Calculated properties

r2SCAN gives PtAl3 in P-6m2 a mean atomic volume of 15.6 A^3/atom.

r2SCAN+rVV10 predicts that Rb2PbHgBr6 in Fm-3m has a DOS effective mass of electrons mde of 0.58 m_0, a minimum directional electron effective mass of 0.23 m_0, a maximum directional electron effective mass of 0.23 m_0, a CB to CB+1 separation ΔE at the CBM k-point of 3.89 eV, a DOS effective mass md* for holes of 1.38 m_0 and a mh* along the lightest direction of 0.44 m_0.